Calculated properties

Hg2UO4 (P2/m); r2SCAN+rVV10; calculated E_gap 1.9 eV
BaPaO2N (P4/mbm); hybrid DFT (HSE06); calculated E_gap 3.4 eV
LaRuGeO (P4/nmm); DFT (r2SCAN); calculated E_gap 0.0 eV
Lu2CoHfO6 (P21/c); r2SCAN+U; calculated E_gap 3.3 eV